Simulation summary

Crystal	Space group	Functional	Result	observed
Zn6ScY	P4/mmm	DFT (r2SCAN)	hull distance 81 meV per atom; cohesive energy of the solid 2.43 eV atom⁻¹; density of states at the Fermi level 0.30 per eV per atom; bare Sommerfeld coefficient 5.60 mJ/(mol K²); mass per unit volume 6.55 g/cm^3	-
Pd3Yb	Pm-3m	DFT (r2SCAN)	hull distance 0.0 meV per atom; cohesive energy of the solid 4.31 eV atom⁻¹; density of states at the Fermi level 1.72 per eV per atom; bare Sommerfeld coefficient 16.20 mJ/(mol K²); mass per unit volume 12.08 g/cm^3; heat of formation with spin-orbit effects included -0.749 eV atom⁻¹	-
WPdSrO6	P312	DFT (r2SCAN)	heat capacity at 50 K and constant volume 33.3 J/(mol K); heat capacity at 100 K and constant volume 74.7 J/(mol K); heat capacity at 200 K and constant volume 134.1 J/(mol K); heat capacity at 298 K and constant volume 169.2 J/(mol K); heat capacity at 600 K and constant volume 207.0 J/(mol K); heat capacity at 1000 K and constant volume 217.8 J/(mol K)	-
Cr2WB4	Immm	DFT (r2SCAN)	hull distance 41 meV per atom; cohesive energy of the solid 6.03 eV atom⁻¹; density of states at the Fermi level 0.29 per eV per atom; bare Sommerfeld coefficient 4.83 mJ/(mol K²); mass per unit volume 9.00 g/cm^3; heat of formation with spin-orbit effects included -0.348 eV atom⁻¹	-
MoSi2-type Al2Fe	-	DFT (r2SCAN)	heat capacity at 50 K and constant volume 4.8 J/(mol K); heat capacity at 100 K and constant volume 23.7 J/(mol K); heat capacity at 200 K and constant volume 52.2 J/(mol K); heat capacity at 298 K and constant volume 63.0 J/(mol K); heat capacity at 600 K and constant volume 71.7 J/(mol K); heat capacity at 1000 K and constant volume 73.5 J/(mol K)	-
Pd4FeV	P4/mmm	DFT (r2SCAN)	hull distance 32 meV per atom; cohesive energy of the solid 4.51 eV atom⁻¹; density of states at the Fermi level 0.71 per eV per atom; bare Sommerfeld coefficient 10.08 mJ/(mol K²); mass per unit volume 10.26 g/cm^3	-
Al2Pt4MnMg	R-3m	DFT (r2SCAN)	hull distance 66 meV per atom; cohesive energy of the solid 5.27 eV atom⁻¹; density of states at the Fermi level 0.40 per eV per atom; bare Sommerfeld coefficient 7.60 mJ/(mol K²); mass per unit volume 12.86 g/cm^3; heat of formation with spin-orbit effects included -0.881 eV atom⁻¹	-
IrRh4Mg5	P4/mmm	DFT (r2SCAN)	hull distance 20 meV per atom; cohesive energy of the solid 4.18 eV atom⁻¹; density of states at the Fermi level 0.52 per eV per atom; bare Sommerfeld coefficient 12.2 mJ/(mol K²); mass per unit volume 8.16 g/cm^3; heat of formation with spin-orbit effects included -0.426 eV atom⁻¹	-
PtLiF6	P-31c	DFT (r2SCAN)	hull distance 0.0 meV per atom; cohesive energy of the solid 3.45 eV atom⁻¹; density of states at the Fermi level 0.67 per eV per atom; bare Sommerfeld coefficient 12.72 mJ/(mol K²); mass per unit volume 5.52 g/cm^3; heat of formation with spin-orbit effects included -1.918 eV atom⁻¹	-
GaZnNiSr	R3m	DFT (r2SCAN)	hull distance 36 meV per atom; cohesive energy of the solid 3.04 eV atom⁻¹; density of states at the Fermi level 0.46 per eV per atom; bare Sommerfeld coefficient 4.28 mJ/(mol K²); mass per unit volume 5.57 g/cm^3	-
B2 FeSi	-	DFT (PBEsol)	orientation-averaged linear thermal expansion coefficient αL(300 K) 9.012 ppm/°C; average Grüneisen parameter at 300 K 2.050; Cp (300 K) 42.88 J/(mol K); S_298.15 38.86 J/(mol K)	FeSi (P213): linear thermal expansion coefficient = 13 10⁻⁶/K (298 K), heat capacity = 11.6 cal/(mol K) (293 K), standard entropy = 11 cal/(mol K) (298 K)
Cu2LiP2	I4/mmm	DFT (r2SCAN)	hull distance 0.0 meV per atom; cohesive energy of the solid 3.61 eV atom⁻¹; density of states at the Fermi level 0.18 per eV per atom; bare Sommerfeld coefficient 2.15 mJ/(mol K²); mass per unit volume 4.61 g/cm^3	-